Task: estimate the PET-OMat-S+D3(BJ) (machine-learned potential) result for HgIn2PbCl4 (C2/m, no. 12).
Answer: unit cell volume (Z = 2) 471.4 Å³

Task: estimate the PBEsol result for TiCo6Al6 (Immm, no. 71).
Answer: unit cell volume 324.0 Å³ and number of formula units Z 2

Q: What does r2SCAN give for CeMnSi2 (Cmcm, no. 63)?
A: The unit cell volume is 298.6 Å³, the number of atoms in the cell is 16 and the volume per atom is 18.66 Å³.

Task: estimate the SevenNet-0+D3(BJ) (machine-learned potential) result for MgZnCd4O6 (C2, no. 5).
Answer: unit cell volume (Z = 2) 360.1 Å³

Task: estimate the r2SCAN result for Rb3LaPm2O6 (C2/m, no. 12).
Answer: unit cell volume (Z = 2) 454.1 Å³

Q: What does PBE+D3(BJ) give for NiCrO4 (C2/m, no. 12)?
A: The unit cell volume (Z = 2) is 125.7 Å³.

Q: What does r²SCAN+rVV10 give for ZnSnBiSb (R3m, no. 160)?
A: The unit cell volume (hexagonal axes, Z = 3) is 389.9 Å³.

Task: estimate the r²SCAN+rVV10 result for Ag2ThF6 (P-62m).
Answer: unit cell volume (9 atoms) 125.6 Å³ and volume per atom 13.96 Å³